First-principles data

Q: What does r2SCAN give for the titanium copper nitride Ti4CuN2 (space group Cmcm)?
A: The cell volume is 336.0 Å³ and the number of formula units Z is 4.

Q: What does LDA give for PbSnO3 (space group P4mm)?
A: The unit-cell volume is 66.06 Å³ and the number of formula units Z is 1.

Task: estimate the r2SCAN+rVV10 result for Cs5RbIn2Bi2As2 (space group C2/m).
Answer: cell volume V 2058 Å³ and number of atoms in the cell 48

Q: What does optB86b-vdW give for the lithium calcium nitride LiCaN (space group Pnma)?
A: The unit cell volume (12 atoms) is 168.7 Å³ and the volume per atom is 14.06 Å³.

Task: estimate the PET-OMAD-S (machine-learned potential) result for the lithium lanthanum cadmium arsenide LiLaCdAs2 (space group Pmmm).
Answer: unit cell volume (Z = 1) 106.7 Å³

Task: estimate the r2SCAN+U result for the cesium plutonium niobium oxide CsPuNbO6 (space group Imma).
Answer: volume of the unit cell (Z = 4) 617.4 Å³

Task: estimate the r2SCAN result for the lithium gold phosphide LiAuP2 (space group Cc).
Answer: unit cell volume 286.9 Å³ and number of formula units Z 4

Task: estimate the r2SCAN+D3(BJ)-ATM result for Sc5Cu4Al (space group P4/mmm).
Answer: cell volume 172.1 Å³, number of formula units Z 1 and volume per atom 17.21 Å³

Task: estimate the r2SCAN result for β-molybdenum monoboride (space group Cmcm).
Answer: volume of the unit cell 82.48 Å³ and number of formula units Z 4

Q: What does PBEsol give for Na2BaSiSe4 (space group I-42m)?
A: The unit-cell volume is 439.5 Å³ and the number of formula units Z is 2.

Q: What does PBEsol give for SrCd2F6 (space group C2/m)?
A: The cell volume is 309.4 Å³ and the number of formula units Z is 2.

Task: estimate the PBE+U result for Mn2BiSb3O8 (space group Ama2).
Answer: cell volume V (Z = 4) 976.6 Å³

Q: What does r2SCAN give for the ruthenium zirconium vanadium nitride RuZrVN2 (space group R3m)?
A: The unit-cell volume (hexagonal axes, Z = 3) is 180.0 Å³.

Q: What does PBEsol give for Ca2SnSiAs4 (space group I-4)?
A: The unit-cell volume (16 atoms) is 411.0 Å³ and the volume per atom is 25.69 Å³.

Q: What does r2SCAN+rVV10 give for Cu3SbTe4 (space group C2/m)?
A: The unit cell volume (16 atoms) is 375.0 Å³.

Q: What does r2SCAN give for gamma-titanium monoaluminide (space group P4/mmm)?
A: The unit cell volume is 32.12 Å³ and the number of formula units Z is 1.